DFT-PBEsol gives ordered Ga₀.₅Al₀.₅P (space group P3m1, trigonal) (+2% biaxial strain in the (0001) plane, other dimensions held) an E_strain of 10.22 meV per atom and a mean in-plane stress (negative in compression) of 3.896 GPa.

Tersoff (force field) predicts that zincite (ZnO) (+2.4% biaxial strain in the (0001) plane) has an E_strain of 9.359 meV per atom and a mean in-plane stress (negative in compression) of 5.282 GPa.

SevenNet-l3i5 (machine-learned potential) gives ordered Hf₀.₂Zr₀.₈O₂ (space group I4/m, tetragonal) (+1.5% biaxial strain in the (100) plane) an E_strain of 7.023 meV per atom and a mean in-plane stress (negative in compression) of 6.643 GPa.

DFT-PBE predicts that O3-RhNaO₂ (space group R3̄m, rhombohedral) (+1% biaxial strain in the (0001) plane) has an E_strain of 1.798 meV per atom and a mean in-plane stress (negative in compression) of 2.831 GPa.

PET-OMAD-S (machine-learned potential) predicts that B1 CaTe (-3% biaxial strain in the (111) plane) has an E_strain of 12.71 meV per atom and a mean in-plane stress (negative in compression) of -2.224 GPa.

DFT (LDA) gives MgZnO2 (space group P3m1) (+1.5% biaxial strain in the (0001) plane, other dimensions held) an E_strain of 5.340 meV per atom and a mean in-plane stress (negative in compression) of 4.720 GPa.

Vashishta (force field) gives zinc-blende InP (space group F4̄3m, cubic) (+1.5% biaxial strain in the (111) plane) an E_strain of 4.531 meV per atom and a mean in-plane stress (negative in compression) of 1.876 GPa.

GFN1-xTB (tight binding) gives Co2Ni3Si10 (space group R-3m) (-1.6% biaxial strain in the (0001) plane) (remark: doubtful: it relaxed to a cell whose proportions differ from the given one's by over 8%) an E_strain of -4.519 meV per atom and a mean in-plane stress (negative in compression) of 1.762 GPa.

DFT-PBEsol predicts that C (space group Fd-3m) (+1.6% uniaxial strain along [001], other dimensions held) has an E_strain of 3.560 meV per atom and a tension-positive uniaxial stress of 16.84 GPa.

PET-MAD-S 1.6 (machine-learned potential) predicts that rock-salt TiC (space group Fm3̄m, cubic) (-1.5% uniaxial strain along [111]) has an E_strain of 3.003 meV per atom and a tension-positive uniaxial stress of -6.163 GPa.

r²SCAN+D3(BJ) predicts that ordered In₀.₇₅Ga₀.₂₅Se₀.₇₅S₀.₂₅ (space group P3m1, trigonal) (-1% biaxial strain in the (0001) plane) has an E_strain of 1.705 meV per atom and a mean in-plane stress (negative in compression) of -1.004 GPa.

PBE+D3(BJ) predicts that PtSnS₂Se₂ (space group P3m1, trigonal) (+1.2% uniaxial strain along [1-100]) has an E_strain of 1.142 meV per atom and a tension-positive uniaxial stress of 1.409 GPa.

DFT-PBE predicts that AlSc₅N₆ (space group C2/m, monoclinic) (-0.5% uniaxial strain along [100]) has an E_strain of 0.337 meV per atom and a tension-positive uniaxial stress of -1.795 GPa.

SevenNet-l3i5 (machine-learned potential) gives Cs₂TeI₆ (space group Fm3̄m, cubic) (+2.4% biaxial strain in the (001) plane, other dimensions held) an E_strain of 2.621 meV per atom and a mean in-plane stress (negative in compression) of 0.327 GPa.

EAM (force field) predicts that FePtNi2 (space group Pmma) (+1.2% uniaxial strain along [100]) has an E_strain of 0.655 meV per atom and a tension-positive uniaxial stress of 1.446 GPa.

PBE+D3(BJ) gives B2 AuLu (+3% biaxial strain in the (001) plane, other dimensions held) (remark: doubtful) an E_strain of 25.70 meV per atom.